DFT results

r2SCAN with spin–orbit coupling predicts that tetragonal CoIrMn₄Si₂ (space group P-4m2, #115) has a mL(Ir) with spins along the c direction of -0.025 μ_B and an iridium orbital moment m_orb for S ∥ a of -0.018 μ_B.

r2SCAN gives monoclinic As₃Fe₄Ge (space group Pm, #6) a Fe–As nearest-neighbor distance of 2.33 Å and a Fe–Ge nearest-neighbor distance of 2.38 Å.

r2SCAN+rVV10 predicts that monoclinic Sc₂Se₃ (space group P2₁/m, #11) has a centroid of the Sc-projected phonon DOS of 207 1/cm and a centroid of the Se-projected phonon DOS of 142 1/cm.

r2SCAN predicts that orthorhombic S₃Tb₂ (space group Pnma, #62) has a mean atomic volume of 21.8 A^3/atom.

PBEsol predicts that tetragonal IrNiSi₄ (space group P4/mmm, #123) has an incompressibility of 181 GPa.

HSE06 predicts that tetragonal AuGa₁₂PtSr₂ (space group I4/mmm, #139) has a mean atomic volume of 20.0 A^3/atom.

Experimentally, NbO2 (I41/a) has a band gap of 0.88 eV. r2SCAN with spin–orbit coupling predicts that distorted-rutile NbO₂ (space group I4₁/a, #88) has an electronic band gap at the r2SCAN+SOC level of 0.70 eV.

r2SCAN+rVV10 with HSE06 band edges predicts that orthorhombic Ca₂SiO₄(100) with a hexagonal V₂AlC(0001) overlayer, coincidence cell 2 (remark: this method failed a lab check: a barrier's change between two metals on one substrate) has a φBn of 1.36 eV and a φBp of 4.57 eV.

AMSET without the carriers' screening of phonons (r2SCAN's bands fitted to HSE06's, with spin-orbit coupling) predicts that monoclinic BaSSe₂ (space group P2₁, #4) (temperature: 600, bands: hse06, carriers: electrons, doping: 19) has an n-type carrier mobility at 600 K computed with AMSET of 7 cm² V⁻¹ s⁻¹, an AMSET-calculated n-type mobility at 600 K along the axis with the second-highest mobility of 9 cm² V⁻¹ s⁻¹, a fraction of electron scattering due to polar phonons in the pure crystal at 600 K of 98 %, an inverse electron lifetime due to polar phonons in the impurity-free crystal at 600 K of 287.1 per ps, an AMSET-calculated mobility at 600 K for an electron concentration of 10¹⁹ cm⁻³ of 7 cm² V⁻¹ s⁻¹ and an electron conductivity σn at 600 K (10¹⁹ electrons/cm³, AMSET) of 11 S/cm.

LDA gives a W_Ti center in tetragonal AuTi₂V (space group P4₂/mmc, #131) (1 in every 16 substituted) an electronic DOS in a window of about ±0.4 eV centered on the Fermi energy of 1.075 states/eV per atom.

HSE06 predicts that cubic Ca₈N₄Pt (space group F-43m, #216) has a computed lowest direct bandgap of 0.88 eV, a bandgap calculated with spin–orbit coupling (SOC) of 0.63 eV and a computed direct gap Eg,dir with spin-orbit coupling included of 0.66 eV.

r2SCAN gives tetragonal Au₃CoSc₄ (space group P4/mmm, #123) (remark: metallic, and in good metals electrons carry most of the heat) a bulk modulus divided by modulus of rigidity of 2.41, a P-wave velocity VP of 4.33 km/s, a vt of 2.24 km/s, a vm of 2.51 km/s, a θD of 282 K and a lower limit of lattice thermal conductivity of 0.70 W/m-K.

vdW-DF2 predicts that orthorhombic Hf₃O₂TiZr₂ (space group Imm2, #44) has an enthalpy of formation of -1.45 eV/atom.

r2SCAN+rVV10 gives trigonal Cl₆NaRbTh (space group P-31c, #163) an enthalpy of formation of -2.41 eV/atom.

MS1 predicts that orthorhombic AgAuCaMgZn (space group C222₁, #20) has a mean atomic volume of 21.2 A^3/atom.

r2SCAN with HSE06's shift predicts that amorphous In61Ga21Zn10Sn8 oxide (remark: a learned potential made the glass) has a refractive index at a wavelength of 633 nm of 2.080.

r2SCAN+rVV10 gives the (011) surface of C24H32CuN4O6 (space group P-1) (ending in H (out of 3 H) over 2 H (out of 3 H) and 2 H, from the bulk band edges) a surface ionization potential of 5.08 eV.

r2SCAN predicts that hexagonal CsGe₃O₉Ta (space group P-6c2, #188) has an energy above the ground-state hull of 0.0 meV/atom, an atomisation energy per atom of 5.49 eV/atom, a density of 4.94 g/cm³ and a ΔHf (incl. SOC) of -2.217 eV/atom.

r2SCAN predicts that the rhombohedral La₂MgO₆Ru(10-11) surface (space group R-3, #148) (outermost layer a half-occupied layer of Ru, subsurface O) has a local magnetic moment of the topmost Ru atoms of 0.63 μ_B.

r2SCAN with spin–orbit coupling predicts that p-type carriers in triclinic CaGeO₅Zr (space group P-1, #2) has a thermopower at 900 K for a doping level of 1e+18 cm⁻³ of 822 uV/K, a thermopower at 900 K for a doping level of 1e+19 cm⁻³ of 623 uV/K, a thermopower at 900 K for a doping level of 1e+20 cm⁻³ of 425 uV/K and a thermopower at 900 K for a doping level of 1e+21 cm⁻³ of 226 uV/K.

r2SCAN+U+rVV10 predicts that InCrBr6 (space group C2) has an electric field gradient Vzz at In of 1.25 ×10²¹ V/m², a η of the EFG at In of 0.42, an absolute value of the nuclear quadrupole coupling constant of indium of 23.3 MHz, a highest ν_NQR(In) of 3.82 MHz, an electric field gradient Vzz at Cr of -0.26 ×10²¹ V/m² and a η of the EFG at Cr of 0.08.

r2SCAN predicts that Ti6AuGa5 (space group Immm) has a resistivity × MFP, worst axis of 32.6 ×10⁻¹⁶ Ω m².

HSE06 with spin–orbit coupling predicts that p-type carriers in orthorhombic Cu₃Se₂TaTe₂ (space group Cmm2, #35) has a peak τ-scaled power factor σS²/τ at 300 K under the constraint abs(S) ≥ 100 μV K⁻¹ of 2.6 ×10¹⁰ W/(m K² s) and a peak τ-scaled power factor σS²/τ at 600 K under the constraint abs(S) ≥ 100 μV K⁻¹ of 12 ×10¹⁰ W/(m K² s).

PBEsol predicts that tetragonal Fe₂GaNi₁₂Sn (space group I4/mmm, #139) has a mean atomic volume of 11.2 A^3/atom.

HSE06 predicts that monoclinic Ba₂ClP₇ (space group P2₁/m, #11) has a computed lowest direct bandgap of 2.62 eV.

r2SCAN with HSE06 band edges predicts that a Hᵢ center in orthorhombic CuS₃ScSr (space group Cmcm, #63) (Δμ at the growth limit of lowest defect ΔHf) has a ΔEf(q = +1) with the Fermi energy at the VBM of 0.76 eV and a ΔEf(q = -1) with the Fermi energy at the VBM of 3.79 eV.

BEEF-vdW predicts that trigonal PbSiSn₂ (space group P3m1, #156) has an electronic DOS in a window of about ±0.2 eV centered on the Fermi energy of 0.203 states/eV per atom.

r2SCAN with HSE06 band edges gives a Ga_Zn center in orthorhombic GaNO₂Zn₂ (space group Cmc2₁, #36) (reservoirs: phases into which the host would decompose) (remark: further charges may be stable) an E_form (EF at midgap) of -0.84 eV.

HSE06 gives trigonal As₄CaMg₅ (space group P-3m1, #164) (biaxial ε∥ = +1%, (0001) plane) a computed electronic band gap of 1.54 eV.

HSE06 predicts that rhombohedral AtF₂K (space group R-3m, #166) has a computed electronic band gap of 2.32 eV.

r2SCAN with HSE06 band edges predicts that an Oᵢ center in orthorhombic LuMoNa₂O₈P (space group Ibca, #73) (Δμ at the growth limit of lowest defect ΔHf) has a ΔEf(q = +2) with the Fermi energy at the VBM of 0.17 eV, a ΔEf(q = +1) with the Fermi energy at the VBM of 0.65 eV, a ΔEf(q = 0) with the Fermi energy at the VBM of 2.16 eV, a ΔEf(q = -1) with the Fermi energy at the VBM of 5.45 eV and a ΔEf(q = -2) with the Fermi energy at the VBM of 8.93 eV.

r2SCAN+U gives Rb3La2CeO6 (space group C2/m) a Ce–O nearest-neighbor distance of 2.44 Å, a La–O nearest-neighbor distance of 2.46 Å and a Rb–O nearest-neighbor distance of 2.97 Å.